Q: What does r2SCAN give for CaCu2Al2 (space group I4/mmm, No. 139)?
A: The lightness in the CIE L*a*b* color space is 90, the color coordinate a* is -4, the b* is 16 and the CIE 1976 a,b chroma is 16.

Task: estimate the r²SCAN shifted to the HSE06 gap result for Tl2Cu2ZrSe4 (space group C2/m, No. 12).
Answer: calculated energy difference ΔE (absorption onset minus band gap) 0.03 eV, E_onset (direct absorption, α = 10/μm) 2.07 eV, coefficient of direct absorption for 589 nm light 13 per μm and limiting efficiency of a 0.5-micrometre-thick solar cell based on the direct absorption spectrum 23.1 %

Task: estimate the r2SCAN result for La3Au2Zn2Ge4 (space group Immm, No. 71).
Answer: DOS at the Fermi level 0.41 per eV per atom

Q: What does PBEsol give for the (11-20) surface of Ca2MgO3 (space group P-3m1) (6.5 Å film)?
A: The E_surf is 1.50 J/m^2.

Task: estimate the PET-OMAD-S (machine-learned potential) result for Na2HgSiS4 (space group I-42m) (-4.5% uniaxial strain along [110]).
Answer: E_strain 9.463 meV/atom and applied uniaxial stress (σ > 0 for tension) -2.810 GPa

Task: estimate the r2SCAN result for NaLiFe2P2 (space group P4mm).
Answer: formation energy from the elements -0.52 eV/atom

Q: What does r²SCAN+rVV10 give for the (010) surface of Ca2NiCuSn4 (space group Amm2) (10.9 Å film)?
A: The calculated E_gap is 0.00 eV.

Task: estimate the r²SCAN+rVV10 result for C16H22O2 (space group P-1, No. 2).
Answer: G 5.6 GPa, Young's modulus (Y) 14.5 GPa, Poisson's ratio 0.28, calculated density 1.24 g/cm³, modulus of hydrostatic compression 10.2 GPa and universal anisotropic index 3.1

Task: estimate the GFN1-xTB (tight binding) result for wurtzite AlP (space group P6_3mc, No. 186) (+2% biaxial strain in the (0001) plane).
Answer: E_strain 7.760 meV/atom and average in-plane stress (σxx + σyy)/2 (tensile > 0) 2.773 GPa

Q: What does r2SCAN give for BiIrSe (space group P213)?
A: The max. EO coefficient rij is 1.17 pm/V, the (n³r)_max is 112 pm/V, the maximum n³r/ε with ε along the applied field is 4.09 pm/V and the refractive index (RI) is 4.574.

Q: What does r2SCAN give for CaRh2Ga (space group P6_3/mmc, No. 194)?
A: The formation energy from the elements is -0.68 eV/atom.

Q: What does r2SCAN give for Li2UHf2Se6 (space group C2/m, No. 12)?
A: The mean Bader atomic volume of lithium is 4.0 Å³, the mean Bader atomic volume of uranium is 21.3 Å³, the mean Bader atomic volume of hafnium is 13.9 Å³ and the mean Bader atomic volume of selenium is 33.2 Å³.

Task: estimate the PBEsol result for ordered Hf0.5Ti0.5O2 (space group P-42_1m, No. 113) (+0.8% biaxial strain in the (001) plane).
Answer: ⟨ε∞⟩ 6.124, directionally averaged long-wavelength refractive index 2.475 and optical anisotropy Δn (ne − no) 0.152
Experimentally, Hf0.5Ti0.5O2 (orthorhombic, Pbcn) has a refractive index of 2.2 (film, at 550 nm, annealed, XPS Hf:Ti 0.38:0.62).

Task: estimate the r2SCAN result for ordered Sr0.5Ca0.5O (space group R-3m, No. 166) (at 600 K).
Answer: median mean free path of heat-carrying phonons 13 nm, median velocity of the phonons responsible for heat conduction 3.4 km/s and median τph (heat carriers) 3.6 ps

Task: estimate the AMSET (on r²SCAN's bands) result for HfSiO4 (space group I41/amd).
Answer: photodiode electron mobility μn 6.9 cm2/V·s and hole drift mobility in the photodiode 8.1 cm2/V·s

Task: estimate the r²SCAN+rVV10 result for the (001) surface of Sc2Te3 (space group Fddd) (ending in ScTe2 over Sc2Te2, from the bulk band edges).
Answer: E_vac − E_CBM 4.65 eV

Task: estimate the r2SCAN result for ordered Ba0.5Sr0.5Pt (space group P-6m2, No. 187).
Answer: elastic stiffness constant C11 79.3 GPa, elastic stiffness constant C12 38.1 GPa, elastic stiffness constant C13 42.6 GPa, elastic stiffness constant C33 126 GPa and elastic stiffness constant C44 19.8 GPa

Q: What does optB88-vdW give for a Ta atom occupying a vanadium lattice site (9-fold site) in V3Al (space group P4/mmm, No. 123) (8.33% Ta)?
A: The electronic density of states near the Fermi level (within about 0.4 eV) is 0.864 states/eV per atom.

Q: What does r²SCAN+U give for BaSrCrO4 (space group P2_1/m, No. 11) (remark: has imaginary modes)?
A: The most negative phonon frequency is -62 cm⁻¹, the largest phonon frequency in the Brillouin zone is 806 cm⁻¹ and the maximum ωLO(Γ) is 804 cm⁻¹.

Q: What does r2SCAN give for Ca5Pt2 (space group C2/c, No. 15)?
A: The formation energy from the elements is -0.74 eV/atom.

Q: What does r²SCAN with HSE06 band edges give for a N atom occupying an O lattice site in KNa2O(OH) (space group I4mm, No. 107) (site 2a at 0 0 0.36)?
A: The number of unpaired electrons in the 0 charge state is 1 and the number of unpaired electrons in the -1 charge state is 0.00.

Task: estimate the r²SCAN with HSE06 band edges result for a Zn-on-Be antisite in BeZnGe2As4 (space group I-42m, No. 121) (in the growth that favours it most).
Answer: formation energy ΔEf with the Fermi level at the center of the bandgap 0.22 eV

Q: What does r2SCAN give for Ta6MoFe (space group I4/mmm)?
A: The maximum local spin magnetic moment μ_spin within a sphere is 1.64 Bohr magnetons.

Task: estimate the HSE06 result for MgHg2ZnSe4 (space group P-42m, No. 111).
Answer: formation energy from the elements -0.72 eV/atom

Task: estimate the PBE0 result for TbMnO3 (space group Pnma) (remark: the highest polar mode's).
Answer: ωTO(Γ) 591 cm⁻¹

Task: estimate the r2SCAN result for RhPt7Cu4 (space group P-3m1, No. 164).
Answer: elastic stiffness constant C11 393 GPa, elastic stiffness constant C12 168 GPa, elastic stiffness constant C13 160 GPa, elastic stiffness constant C33 340 GPa, elastic stiffness constant C44 56.4 GPa and elastic stiffness constant C14 -19.4 GPa

Q: What does r2SCAN give for La2ZnSi (space group P21/m)?
A: The mean Bader atomic volume of lanthanum is 26.7 Å³, the mean Bader atomic volume of zinc is 24.3 Å³ and the mean Bader atomic volume of silicon is 29.6 Å³.

Q: What does r2SCAN give for Sc4CoRu2Ga (space group R-3m, No. 166)?
A: The bulk modulus B0 is 120 GPa.

Task: estimate the HSE06 result for SrCaIrO6 (space group P-31c, No. 163).
Answer: calculated band gap in one spin channel 1.56 eV

Q: What does r2SCAN give for YScCSe (space group P-6m2, No. 187)?
A: The lightness in the CIE L*a*b* color space is 69, the color coordinate a* is -6, the b* is 7 and the CIE 1976 a,b chroma is 9.

Q: What does r²SCAN+rVV10 give for C16H12N2S4 (space group P-1, No. 2)?
A: The number of 2p electrons per carbon atom in filled states is 2.8, the mean energy of the filled carbon 2p states measured from the valence band edge is -5.46 eV, the number of 1s electrons per hydrogen atom in filled states is 0.7, the mean energy of the filled hydrogen 1s states measured from the valence band edge is -6.25 eV, the number of 2p electrons per nitrogen atom in filled states is 3.4 and the mean energy of the filled nitrogen 2p states measured from the valence band edge is -5.37 eV.

Task: estimate the r²SCAN with HSE06 band edges result for a Cl atom occupying an O lattice site in zircon-type BiVO4 (remark: further charges may be stable).
Answer: E_ZPL (hole capture, initial charge 0) 2.66 eV, reorganization energy for hole capture by the q = 0 defect 0.90 eV, mean phonon energy ħω for hole capture at q = 0 70 meV, lower bound on the Huang–Rhys factor S for hole capture in charge state 0 12.9, classical nonradiative hole-trapping barrier (defect charge 0 before capture) 0.85 eV and PL peak position for radiative hole capture by the 0 charge state 1.75 eV